Simulation summary

BaCu2Zn2As3 (Cmcm) | r²SCAN | imaginary part of the interband dielectric function at 3 eV 16 | imaginary part of the interband dielectric function at 5 eV 9.4
ordered Mg$_{0.5}$Zn$_{0.5}$O (Pmc2$_1$), Mg(2p) photoemission peak, reference: magnesium, in space group 194 | r²SCAN | core-level-to-VBM binding energy difference 47.64 eV | XPS chemical shift -1.86 eV | initial-state term of the binding energy shift ΔE$_B$ -4.11 eV | relaxation contribution to the binding energy shift 2.24 eV
LuLiCs$_2$Sb$_2$ (Ibam) | r2SCAN+rVV10 | computed smallest direct gap 1.52 eV | computed SOC-corrected band gap 1.34 eV
Sc2TeO6 (P42/mnm) | r²SCAN | average Bader volume per Sc atom 8.4 Å3 | average Bader volume per Te atom 8.4 Å3 | average Bader volume per O atom 13.5 Å3
PdNiMo (Imm2) | r²SCAN | average QTAIM charge of Mo 0.75 e | average QTAIM charge of Ni -0.20 e | average QTAIM charge of Pd -0.55 e
TiGeSe (P4/nmm), uniaxially strained by +1% along [100] | BEEF-vdW | cell volume per atom 18 Å^3/atom
ScSb$_7$P$_8$O$_{32}$ (Cm) | rev-vdW-DF2 | cell volume per atom 13 Å^3/atom
AlIn$_3$Sr$_3$ (Imm2) | r2SCAN+rVV10 | ρ$_{calc}$ 4.68 g cm⁻³ | energy relative to competing phases 37 meV per atom | atomization energy per atom 2.99 eV/atom | Fermi-level density of states 0.47 per eV per atom
WC-type MoN (P-6m2), dilute Ta solute on Mo's site | r²SCAN | enthalpy of solution at saturation -0.25 eV | volume change of the host lattice 1.5 Å³ per solute atom
Co$_3$Ca$_2$As$_4$ (P$\bar{4}$m2) | r²SCAN | principal component of the electric field gradient at the calcium site -0.82 ×10²¹ V/m² | EFG asymmetry parameter η at the Ca site 0.74 | absolute value of eQV_zz/h at the calcium nucleus 0.807 MHz | highest zero-field quadrupole resonance frequency of the Ca nuclei 0.163 MHz
SnMnCu$_2$TeSe$_3$ (Cm) | r2SCAN+rVV10 | average Bader volume per Cu atom 15.6 Å3 | average Bader volume per Mn atom 15.8 Å3 | average Bader volume per Sn atom 22.8 Å3 | average Bader volume per Te atom 36.8 Å3 | average Bader volume per Se atom 30.1 Å3
Cu$_2$BaO$_4$ (I4$_1$/a), mobile electrons | r2SCAN with spin–orbit coupling (remark: The undoped crystal's own electrons and holes change the coefficient by 10 μV/K or more up to 10¹⁸ per cm³ at 600 K and up to 10²⁰ at 900 K, and the second set's often at heavier doping and lower temperature too. Those values, of which some even have their sign reversed, hang on the gap, and on giving electrons and holes the same relaxation time. r2SCAN usually makes a gap too narrow. HSE06 gives these bands a gap of 2.22 eV; The electrons are so heavy that they may hop rather than move in bands, which the calculation assumes) | thermoelectric power (TEP) at 900 K with doping of 1e+18 per cubic centimetre 78 μV K⁻¹ | thermoelectric power (TEP) at 900 K with doping of 1e+19 per cubic centimetre -152 μV K⁻¹ | thermoelectric power (TEP) at 900 K with doping of 1e+20 per cubic centimetre -485 μV K⁻¹ | thermoelectric power (TEP) at 900 K with doping of 1e+21 per cubic centimetre -310 μV K⁻¹
Mg$_2$GeSiN$_4$ (Pmn2$_1$), Al$_\text{Si}$ | r2SCAN with HSE06 band edges (remark: further charges may be stable) | unpaired-spin count for q = 0 1 | unpaired-spin count for q = -1 0.00
Zn$_2$CuSc$_3$ (P4/mmm) | r²SCAN | scandium 3d occupation number per atom 2.1 | occupied Sc 3d band centre relative to E$_F$ -1.68 eV | copper 3d occupation number per atom 9.7 | occupied Cu 3d band centre relative to E$_F$ -3.35 eV | zinc 3d occupation number per atom 9.9 | occupied Zn 3d band centre relative to E$_F$ -7.24 eV
Li2BaO2 (P-3m1) | B3PW91 | computed smallest direct gap 5.122 eV
NbAlSr$_2$O$_6$ (Fm$\bar{3}$m), uniaxially strained by +4.5% along [111] | HSE06 | computed E$_g$ 4.3 eV
ordered Mg$_{1.5}$Zn$_{1.5}$As$_2$ (Cm) | r2SCAN shifted to the HSE06 gap | RI at 589 nm (along b) 3.84 | index of refraction at 589 nm for light polarized 3° from the c-axis 3.88 | refractive index at 589 nm nearly normal to the bc plane 4.10
CuZr$_2$AsP (P3m1), periodic 2/2 multilayer | AM05 (remark: doubtful: it includes the strain energy of another functional's geometry) | ΔH$_f$ -1.0 eV/atom
FrSO3F (P21/c) | r²SCAN | principal component of the electric field gradient at the francium site 3.84 ×10²¹ V/m² | EFG asymmetry parameter η at the Fr site 0.92 | principal component of the electric field gradient at the sulfur site 10.2 ×10²¹ V/m² | EFG asymmetry parameter η at the S site 0.03 | absolute value of eQV_zz/h at the sulfur nucleus 17.2 MHz | highest zero-field quadrupole resonance frequency of the S nuclei 8.59 MHz
CaLa2Au (P4mm) | r²SCAN | computed SOC-corrected band gap 0.00 eV
GeSi$_2$As$_3$ (C2/m), N$_\text{As}$, 4i, frac. coords. 0.33 0 0.33, growth conditions minimizing the defect's E$_{form}$ | r2SCAN+rVV10 with HSE06 band edges | formation energy E$_f$ of the defect with charge 0 for a Fermi level at the top of the valence band 1.80 eV
AsTeCl (P3m1) | r2SCAN+rVV10 | specific heat at constant volume at 298 K 0.304 J/(g K)
PtB (R$\bar{3}$m), (0001) surface plane | r2SCAN+D4 | surface energy σ 2.5 J/m2
Mg5MnS6 (C2/m) | r²SCAN (remark: without LO-TO splitting) | top zone-centre optical mode 345 cm^-1